{"formula": "Hf1 N8 Na4 U3", "sg": "R-3m", "xc": "DFT-r2SCAN", "electric field gradient Vzz at Hf [×10²¹ V/m²]": 24.2, "ηQ(Hf)": 0.03, "absolute value of eQV_zz/h at the hafnium nucleus [MHz]": 1970, "maximum hafnium nuclear quadrupole resonance (NQR) frequency [MHz]": 422}